{"formula": "LaAuZn", "sg": "P-6m2", "xc": "PET-OMat-S (machine-learned potential)", "heat of formation [eV/atom]": -0.69}
{"formula": "Co₂Ge₃", "case": "(010)-oriented slab, approximately 10 Å thick", "xc": "HSE06", "theoretical energy gap [eV]": 0.00}
{"formula": "orthorhombic YCrO₃", "case": "calculated at 300 K", "xc": "r2SCAN+U", "κph [W/mK]": 9.6, "isotopically pure lattice thermal conductivity [W/mK]": 9.6, "κ_lat (grain size 100 nm) [W/mK]": 5.7, "phonon thermal diffusivity [mm²/s]": 3.3, "ρc_v [MJ/(m³ K)]": 2.87, "heat-capacity-weighted anharmonic linewidth (% of frequency)": 1.4}
{"formula": "Ca3BiAs", "sg": "Pmmn", "xc": "HSE06 + SOC", "undoped a-axis Seebeck coefficient at 600 K [uV/K]": -134, "undoped a-axis Seebeck coefficient at 900 K [uV/K]": -104, "Seebeck coefficient along b at zero doping and T = 600 K [uV/K]": 515, "Seebeck coefficient along b at zero doping and T = 900 K [uV/K]": 352, "Seebeck tensor component Scc at 600 K without doping [uV/K]": -977, "Seebeck tensor component Scc at 900 K without doping [uV/K]": -723}
{"formula": "fcc copper(110)/cubic lead selenide (110) junction, fit 2", "xc": "r2SCAN+rVV10", "remark": "this method failed a lab check: work of separation", "work per unit area to separate the interface into two free surfaces [J/m²]": 1.51}
{"formula": "SrCr₃O(PO₄)₃", "sg": "P2₁/m", "xc": "r2SCAN+U", "magnetic moment per atom [Bohr magnetons per atom]": 0.15}
{"formula": "Tl₂CO₃", "sg": "C2/m", "case": "(201)-oriented surface, Tl termination above O, from the bulk band edges", "xc": "HSE06", "conduction band minimum below the vacuum level [eV]": 2.31}
{"formula": "MgAl₂GeO₆", "sg": "R3", "xc": "PBEsol", "frequency of the lowest Γ-point optical mode (negative values denote imaginary frequencies) [cm-1]": 241.2, "mean high-frequency relative permittivity": 3.530, "direction-averaged n(0)": 1.879, "Δn (ne − no)": -0.025}
{"formula": "ScHfZnAl", "sg": "F-43m", "xc": "r²SCAN", "unscreened free-carrier plasma energy ħω_p [eV]": 2.86, "position of the lowest plasmon resonance [eV]": 5.38, "localised surface plasmon Q factor (−ε1/ε2) for 633 nm light": 0.03, "opaque-surface solar absorptance α_sol [%]": 43, "visible light transmission (VLT) through a 10 nm film [%]": 21, "average interband ε₂ between 800 and 2500 nm": 32}
{"formula": "EuVO₄", "sg": "I4₁/amd", "xc": "PBEsol", "m_spin(Eu) [Bohr magnetons]": 5.97}
{"formula": "HfSnO₄", "sg": "Cmmm", "xc": "Boltzmann equation in r2SCAN", "off-diagonal share of the lattice thermal conductivity at 300 K from r2SCAN Boltzmann transport [%]": 1.01, "max/min LTC anisotropy at 300 K (DFT-r2SCAN + BTE)": 1.84, "300 K lattice thermal conductivity (LTC) in the lowest-κ direction from r2SCAN Boltzmann transport calculations [W/mK]": 25.41, "mean relative spectral width of the phonon modes at 300 K from Boltzmann transport theory at the r²SCAN level [%]": 1.04, "lattice thermal conductivity (κxx + κyy + κzz)/3 at 300 K (r2SCAN, BTE) [W/mK]": 33.13, "average lattice thermal conductivity at 300 K for a grain size of 20 nm (r2SCAN) [W/mK]": 9.63}
{"formula": "Sc₄Rh₃Al", "sg": "P4/mmm", "xc": "r²SCAN", "energy width ΔE of the hyperbolic window [eV]": 0.00, "average interband ε₂ between 800 and 2500 nm": 39}
{"formula": "forsterite (Mg₂SiO₄)", "sg": "Pnma", "case": "vacant O site (Va_O), crystallographic site 8d, x/a = 0.16, y/b = 0.53, z/c = 0.28", "xc": "r2SCAN with HSE06 band edges", "remark": "further charges may be stable", "(2+/1+) double donor level above the valence band [eV]": 3.23, "(2+/1+) double donor level below the conduction band [eV]": 3.46, "(1+/0) donor level above the valence band [eV]": 3.28, "(1+/0) donor level below the conduction band [eV]": 3.42}
{"formula": "BaLaAgS₃", "sg": "Cmcm", "case": "conduction electrons", "xc": "r2SCAN + SOC", "(PF/τ)_max (300 K) [×10¹⁰ W/(m K² s)]": 4.2, "(PF/τ)_max (600 K) [×10¹⁰ W/(m K² s)]": 12, "(PF/τ)_max (900 K) [×10¹⁰ W/(m K² s)]": 20}
{"formula": "HgMg3Te4", "sg": "Amm2", "case": "+1% uniaxial strain along [001]", "xc": "HSE06", "theoretical energy gap [eV]": 1.70}
{"formula": "a-Se₀.₄₈As₀.₃₅In₀.₁₇", "xc": "r²SCAN", "remark": "a learned potential made the glass", "static relative permittivity εr": 15.908}